Simulation summary

According to HSE06+D3(BJ), α-SnO (remark: without LO-TO splitting) has a highest Γ-point phonon frequency of 497 cm^-1.